* V₃MnAl₂ (P4mm): r²SCAN 400–700 nm absorption cross section per volume of a sphere in water in the small-particle limit 9.8 μm²/μm³, 700–1350 nm absorption cross section per volume of a sphere in water in the small-particle limit 2.9 μm²/μm³
* La2NI2F (Ibam): r2SCAN+rVV10 E_above_hull 0.0 meV atom⁻¹, cohesive energy of the solid 5.40 eV/atom, ρ 5.84 g/cm3, SOC-corrected formation energy -2.550 eV/atom
* Mg3GaN (Pm-3m): r²SCAN K0 81 GPa
* Al2CS (P-4m2), Fe on Al's site: r2SCAN with HSE06 band edges unpaired electron number in the q = +2 state 3, unpaired electron number in the q = 0 state 5
* TmIn₃ (111) [Pm3̄m] contact to CuAlO₂ (112̄0) [R3̄m], lattice match 3: r2SCAN+rVV10 with HSE06 band edges (remark: this method failed a lab check: a barrier's change between two metals on one substrate; 4f levels left out) n-type Schottky barrier height 1.53 eV, p-type Schottky barrier height 1.97 eV
* EuAl₂S₄ (europium thioaluminate) (Cccm), 600 K: r²SCAN phononic part of the thermal conductivity for heat flow along the crystallographic a axis 4.0 W/(m K), b-direction phonon thermal conductivity kph 1.1 W/(m K), κph ∥ c 1.1 W/(m K)
* LaInSi2 (P-3m1): r2SCAN+SOC average volume per atom 23.8 Å3/atom
* AuRu₂O₃F₆ (Cm): r²SCAN calculated minimum direct energy gap 0.75 eV, calculated SOC-corrected band gap 0.51 eV
* Ca₄AlSn₃ (I4/mcm): r²SCAN CIELAB lightness 76, CIE a* -1, yellowness (b*) -4, chroma in the CIE L*a*b* colour space 5
* YLaNi₄Ga₂ (P6̄m2): HISS+SOC electronic DOS in a window of about ±0.2 eV centered on the Fermi energy 0.441 states/eV per atom
* KCaTiCl₆ (C2/c): HSE06 calculated energy gap 2.80 eV
* Ti₂Ga (Cmcm), (001) slab, 6.8 Å thick layer: r²SCAN electron work function 4.34 eV
* Nd2SmGa5O12 (I41/acd): r²SCAN (remark: 4f moments left out) total magnetic moment per atom 0.00 μB/atom
* C₃₁H₁₉N₃ (Cc), (001) biaxial strain, ε = -1.5%: CAM-B3LYP calculated energy gap 6.01 eV
* NaAu(IO₃)₄ (P1): r²SCAN effective mass of electrons 4.90 m0
* KSc5Ir4Ag2 (P4/mmm): r²SCAN total magnetic moment per atom 0.00 μB/atom
* CaPb2Br6, S substituting for Br (next to 3 Pb) in a sheet, 1 in 18: GGA-PBEsol total spin magnetic moment of the cell 1 Bohr magnetons, maximum spin magnetic moment on a single atom 0.324 Bohr magnetons
* C₄H₅O₃F₃ (C2): r2SCAN+rVV10 shifted to the HSE06 gap direct absorption edge (α = 1 μm⁻¹) 7.05 eV, calculated offset of the absorption onset above the band gap 0.08 eV, direct absorption edge (α = 10 μm⁻¹) 8.28 eV, absorption coefficient at 589 nm from direct transitions 0.00 per μm, ideal solar cell efficiency for a 0.5 μm thick absorber with direct absorption only 0.0 %
* Na₄CePu₃S₈ (R3̄m): r²SCAN number of 5d electrons per cerium atom in filled states 1.8, number of 4f electrons per cerium atom in filled states 1.2, band center ε_4f − E_VBM of occupied Ce states -0.33 eV, number of 6d electrons per plutonium atom in filled states 2.0, number of 5f electrons per plutonium atom in filled states 5.3, band center ε_5f − E_VBM of occupied Pu states -1.09 eV
* CaRhGe (P4/nmm): r²SCAN (remark: metallic, and in good metals electrons carry most of the heat) K/G 1.59, longitudinal sound velocity vL 4.82 km s⁻¹, sound velocity vT (shear mode) 2.82 km s⁻¹, vm 3.12 km s⁻¹, T_Debye 342 K, amorphous limit of the lattice thermal conductivity 0.78 W/(m K)
* C₁₈H₁₇NO₃S (P1̄): r2SCAN+rVV10 shifted to the HSE06 gap direct absorption edge (α = 1 μm⁻¹) 3.03 eV, calculated offset of the absorption onset above the band gap 0.06 eV, direct absorption edge (α = 10 μm⁻¹) 3.07 eV, absorption coefficient at 589 nm from direct transitions 0.00 per μm, ideal solar cell efficiency for a 0.5 μm thick absorber with direct absorption only 4.2 %
* BaGa₂Se₂S₂ (Cccm): r2SCAN+rVV10 ∂Eg/∂p -16.4 meV/GPa, calculated change in band gap per unit volumetric strain 0.55 eV, calculated hydrostatic deformation potential of the lowest direct gap (dE/d ln V) 0.69 eV, modulus of hydrostatic compression 33.2 GPa
* C₁₆H₁₃CuIN₂P (P1̄): r2SCAN+rVV10 shifted to the HSE06 gap refractive index n at 42° from [010] (λ = 589 nm) 1.91, n (λ = 589 nm, E at 34° to a) 2.02, refractive index at 589 nm at 29° to the c axis 2.08
* Ba₂MgAs₂ (Ibam): r2SCAN+rVV10 ∂Eg/∂p -48.0 meV/GPa, calculated change in band gap per unit volumetric strain 1.99 eV, calculated hydrostatic deformation potential of the lowest direct gap (dE/d ln V) 1.99 eV, modulus of hydrostatic compression 41.4 GPa